Calculated properties

crystal; space group; system; method; result
Sr₂Pd₄Sn₃Bi; P-4m2, #115; -; DFT (r2SCAN); calculated density 8.08 g/cc
La₂AgGaS₅; Cmc2₁, #36; at 300 K; DFT (r2SCAN); "lattice contribution to the thermal conductivity parallel to a 1.4 W m⁻¹ K⁻¹; κ_L along b 0.73 W m⁻¹ K⁻¹; lattice thermal conductivity along [001] 0.80 W m⁻¹ K⁻¹"
ScMgPd₂; Fm-3m, #225; -; DFT (r2SCAN); "volume-normalized absorption cross section of a small nanosphere in water (400–700 nm) 30 μm²/μm³; volume-normalized absorption cross section of a small nanosphere in water (700–1350 nm) 6.0 μm²/μm³"
spinel ZnCr₂S₄; -; -; r2SCAN shifted to the HSE06 gap; "589 nm absorption coefficient due to k-conserving transitions 0.31 per μm; ideal solar cell efficiency for a 0.5 μm thick absorber with direct absorption only 12.8 %"